Simulation summary

r2SCAN+U+rVV10 gives FeTiSnO6 in No. 113 a unit cell volume of 779.8 Å³, a number of formula units Z of 8 and a volume per atom of 10.83 Å³. PW91 gives alpha-Ta a unit cell volume of 36.50 Å³, a number of atoms in the cell of 2 and a volume per atom of 18.25 Å³. PET-OMat-S (machine-learned potential) predicts that ordered Ga0.25Al0.75As in No. 115 has a unit cell volume (8 atoms) of 188.9 Å³. r2SCAN meta-GGA gives Na2Zn2AsP in No. 115 a unit cell volume (6 atoms) of 116.7 Å³.